Within r2SCAN+rVV10, C12H10N2O5 (P-1) is found to have a volume of the unit cell of 542.9 Å³, a number of atoms in the cell of 58 and a volume per atom of 9.360 Å³.